DFT results

Formula & Symmetry & Case & lab value & Functional & Remark & Result \\
\hline
wurtzite BeO & P63mc & - & band gap 10.2 eV (bromellite) & sX-LDA & - & calculated bandgap energy 9.38 eV \\
orthorhombic Rb$_2$Zn$_3$S$_4$ & No. 72 & - & - & r2SCAN shifted to the HSE06 gap & - & real part of the refractive index for E ∥ a at 589 nm 2.19; refractive index at 589 nm for light polarized along b 2.18; refractive index along the c axis at 589 nm 2.12 \\
cubic ZrPd$_2$Ga & No. 225 & - & - & DFT-PBEsol & without LO-TO splitting & highest-frequency Γ mode without LO–TO splitting 183 cm-1 \\
orthorhombic RbPuWO$_6$ & No. 74 & - & - & DFT-HSE06 & - & calculated min. direct gap 2.37 eV \\
Pt7Al2Sn & I4/mmm & - & - & DFT-r2SCAN & - & density of electronic states at ε$_F$ 0.35 per eV per atom \\
monoclinic Ba$_2$ZnO$_3$ & No. 15 & - & - & DFT-HSE06 & - & calculated min. direct gap 4.43 eV; bandgap calculated with spin–orbit coupling (SOC) 4.41 eV \\
rhombohedral Zr$_2$SbAs & No. 160 & - & - & DFT-r2SCAN & - & volume per atom 22.4 Å^3/atom \\
spinel AgInCr$_4$S$_8$ & - & - & - & DFT-r2SCAN & - & magnetization M 0.86 μB per atom \\
orthorhombic NaAuThTe$_3$ & No. 63 & - & - & r2SCAN+rVV10 & - & volume per atom 30.7 Å^3/atom \\
cubic Sc$_{12}$Co$_6$Si & No. 204 & - & - & DFT-r2SCAN & - & number of electrons in occupied 3d states per Sc atom 1.9; centre of gravity of the occupied Sc 3d states with respect to the Fermi energy -1.54 eV; number of electrons in occupied 3d states per Co atom 8.0; centre of gravity of the occupied Co 3d states with respect to the Fermi energy -1.93 eV; number of electrons in occupied 3p states per Si atom 3.6; centre of gravity of the occupied Si 3p states with respect to the Fermi energy -2.37 eV \\
La4RuSi & C2/c & - & - & DFT-r2SCAN & - & number of electrons in occupied 5d states per La atom 2.2; centre of gravity of the occupied La 5d states with respect to the Fermi energy -1.62 eV; number of electrons in occupied 4f states per La atom 0.2; centre of gravity of the occupied La 4f states with respect to the Fermi energy -1.41 eV; number of electrons in occupied 4d states per Ru atom 7.3; centre of gravity of the occupied Ru 4d states with respect to the Fermi energy -2.12 eV \\
La2PdSi3 & Pmm2 & +3% biaxial strain in the (001) plane & - & PET-MAD-S 1.6 (machine-learned potential) & - & volume per atom 22.9 Å^3/atom \\